Calculated properties

compound  space group  method  result
FeGa2Se4  I-42m  r²SCAN  unit-cell volume 340.0 Å³; number of atoms in the cell 14
LuMgCu4  F-43m  r²SCAN  unit-cell volume 356.6 Å³; number of formula units Z 4